Simulation summary

According to r2SCAN+U shifted to the HSE06 gap, Zn2Ni11O13 [Immm, orthorhombic] has a real part of the refractive index for E ∥ a at 589 nm of 2.23, a refractive index along the b axis at 589 nm of 2.24 and a refractive index at 589 nm for light polarized along c of 2.24. According to r2SCAN+rVV10 shifted to the HSE06 gap, CuAsO4 [C2/m, monoclinic] has a RI at 589 nm (vibration direction 49° from a) of 1.89, a principal refractive index at 589 nm (axis inclined 17° to c) of 3.18 and a refractive index along the b axis at 589 nm of 3.20. At the r2SCAN+rVV10 shifted to the HSE06 gap level, Ge3As2P [C2/m, monoclinic] shows a RI (589 nm, ⊥ bc plane) of 3.81, a refractive index along the b axis at 589 nm of 4.12 and a refractive index at 589 nm for light polarized along c of 4.29. According to r2SCAN+rVV10 shifted to the HSE06 gap, C7H6ClNS [P-1] has a RI at 589 nm (vibration direction 28° from a) of 1.64, a principal refractive index at 589 nm (axis inclined 13° to c) of 2.16 and a n(589 nm) at 29° from the b axis of 2.24. According to r2SCAN+U shifted to the HSE06 gap, MgFeAlO4 [P4122] has an ordinary refractive index at 589 nm of 1.94 and a refractive index at 589 nm for light polarized along c of 1.93. At the r2SCAN shifted to the HSE06 gap level, Ba2In2O5 [C2/c, monoclinic] shows a refractive index along the b axis at 589 nm of 2.08, a RI at 589 nm (vibration direction 49° from a) of 2.10 and a principal refractive index at 589 nm (axis inclined 26° to c) of 2.16. According to r2SCAN shifted to the HSE06 gap, Ba7Ir(BO3)6 [R-3] has an ordinary refractive index at 589 nm of 1.86 and a refractive index at 589 nm for light polarized along c of 1.89. According to r2SCAN shifted to the HSE06 gap with spin–orbit coupling, RbLiZnPo2 [I-4m2, tetragonal] has an ordinary refractive index at 589 nm of 3.22 and a refractive index at 589 nm for light polarized along c of 2.94. According to r2SCAN+rVV10 shifted to the HSE06 gap, C6H14CuO8 [P2_1/c, monoclinic] has a refractive index along the b axis at 589 nm of 1.53, a n(589 nm) nearly ⊥ ab of 1.55 and a RI at 589 nm (vibration direction 6° from a) of 1.62. According to r2SCAN shifted to the HSE06 gap, Ag2Bi2O2SeS [P4mm, tetragonal] has an ordinary refractive index at 589 nm of 3.61 and a refractive index at 589 nm for light polarized along c of 3.45. According to r2SCAN shifted to the HSE06 gap, CaZrTi2O7 [P-1, triclinic] has a RI at 589 nm (vibration direction 22° from a) of 2.19, a n(589 nm) at 52° from the b axis of 2.21 and a principal refractive index at 589 nm (axis inclined 15° to c) of 2.28. According to r2SCAN shifted to the HSE06 gap, NH4ScAs2O7 [P21/c] has a RI at 589 nm (vibration direction 12° from a) of 1.67, a refractive index along the b axis at 589 nm of 1.68 and a principal refractive index at 589 nm (axis inclined 30° to c) of 1.70. According to r2SCAN shifted to the HSE06 gap, NaPTeO5 [P-1, triclinic] has a principal refractive index at 589 nm (axis inclined 28° to c) of 1.75, a n(589 nm) at 13° from the b axis of 1.89 and a RI at 589 nm (vibration direction 48° from a) of 1.92. According to r2SCAN+rVV10 shifted to the HSE06 gap, CH4Co2O7P2 [C2/c, monoclinic] has a principal refractive index at 589 nm (axis inclined 8° to c) of 1.65, a refractive index along the b axis at 589 nm of 1.65 and an index of refraction at 589 nm approximately perpendicular to the bc-plane of 1.66. According to r2SCAN+rVV10 shifted to the HSE06 gap, BaYMnSe4 [P-1, triclinic] has a RI at 589 nm (vibration direction 3° from a) of 1.06, a n(589 nm) nearly ⊥ ab of 2.73 and a n(589 nm) at 6° from the b axis of 3.01. According to r2SCAN+rVV10 shifted to the HSE06 gap, InSiSe3 [P-31m, trigonal] has an ordinary refractive index at 589 nm of 3.29 and a refractive index at 589 nm for light polarized along c of 2.95. At the r2SCAN+rVV10 shifted to the HSE06 gap level, C10H6Ag2N10O6 [C2/c, monoclinic] shows a principal refractive index at 589 nm (axis inclined 40° to c) of 1.94, a RI at 589 nm (vibration direction 26° from a) of 2.35 and a refractive index along the b axis at 589 nm of 2.41. At the r2SCAN shifted to the HSE06 gap level, Na3Y3PaS8 [R-3m] shows an ordinary refractive index at 589 nm of 2.22 and a refractive index at 589 nm for light polarized along c of 2.10. At the r2SCAN+rVV10 shifted to the HSE06 gap level, CdPaBr6 [C2/m, monoclinic] shows a refractive index along the b axis at 589 nm of 1.91, a principal refractive index at 589 nm (axis inclined 54° to c) of 1.95 and a RI at 589 nm (vibration direction 34° from a) of 1.97. According to r2SCAN shifted to the HSE06 gap, SrCa2WN4 [Pbca, orthorhombic] has a real part of the refractive index for E ∥ a at 589 nm of 2.34, a refractive index along the b axis at 589 nm of 2.37 and a refractive index at 589 nm for light polarized along c of 2.37. At the r2SCAN shifted to the HSE06 gap with spin–orbit coupling level, Pb2ScPaO6 [C2/m, monoclinic] shows a principal refractive index at 589 nm (axis inclined 5° to c) of 2.43, a refractive index along the b axis at 589 nm of 2.45 and an index of refraction at 589 nm approximately perpendicular to the bc-plane of 2.52. At the r2SCAN+rVV10 shifted to the HSE06 gap level, Cu2Pt(NH3)2(CN)6 [P-3m1, trigonal] shows an ordinary refractive index at 589 nm of 1.94 and a refractive index at 589 nm for light polarized along c of 1.78. At the r2SCAN+rVV10 shifted to the HSE06 gap level, Ac2TeSe2 [P-3m1, trigonal] shows an ordinary refractive index at 589 nm of 2.71 and a refractive index at 589 nm for light polarized along c of 2.67. According to r2SCAN shifted to the HSE06 gap, KAg2SbS3 [P-1, triclinic] has a n(589 nm, E nearly ⊥ ac) of 2.55, an index of refraction at 589 nm approximately perpendicular to the bc-plane of 2.73 and a principal refractive index at 589 nm (axis inclined 3° to c) of 2.79. At the r2SCAN shifted to the HSE06 gap level, RbNaPuO3 [P2_1/m, monoclinic] shows a RI at 589 nm (vibration direction 40° from a) of 1.76, a n(589 nm) at 20° from the b axis of 1.89 and a principal refractive index at 589 nm (axis inclined 40° to c) of 1.97. At the r2SCAN shifted to the HSE06 gap with spin–orbit coupling level, SrPb2I6 [C2/m, monoclinic] shows a principal refractive index at 589 nm (axis inclined 37° to c) of 2.47, a RI at 589 nm (vibration direction 46° from a) of 2.55 and a refractive index along the b axis at 589 nm of 2.61. At the r2SCAN+U shifted to the HSE06 gap level, Ba2CaMnFe2F14 [C2/c] shows a RI at 589 nm (vibration direction 40° from a) of 1.57, a principal refractive index at 589 nm (axis inclined 38° to c) of 1.63 and a refractive index along the b axis at 589 nm of 1.63. According to r2SCAN shifted to the HSE06 gap with spin–orbit coupling, Tl2PbGeCl6 [C2/m] has an index of refraction at 589 nm approximately perpendicular to the bc-plane of 2.40, a refractive index along the b axis at 589 nm of 2.42 and a principal refractive index at 589 nm (axis inclined 6° to c) of 2.50. According to r2SCAN+rVV10 shifted to the HSE06 gap, C18H26 [P-1, triclinic] has a n(589 nm) at 8° from the b axis of 1.61, a RI at 589 nm (vibration direction 18° from a) of 1.76 and a n(589 nm) nearly ⊥ ab of 1.87. At the r2SCAN shifted to the HSE06 gap level, Sr2CmOsO6 [P2_1/c, monoclinic] shows a RI at 589 nm (vibration direction 15° from a) of 2.41, a principal refractive index at 589 nm (axis inclined 20° to c) of 2.42 and a refractive index along the b axis at 589 nm of 2.43. At the r2SCAN shifted to the HSE06 gap level, NZP-type CsZr2(PO4)3 shows an ordinary refractive index at 589 nm of 1.70 and a refractive index at 589 nm for light polarized along c of 1.73. At the r2SCAN shifted to the HSE06 gap level, PbBi2F8 [C2/m, monoclinic] shows a principal refractive index at 589 nm (axis inclined 24° to c) of 1.84, a RI at 589 nm (vibration direction 12° from a) of 1.87 and a refractive index along the b axis at 589 nm of 1.87.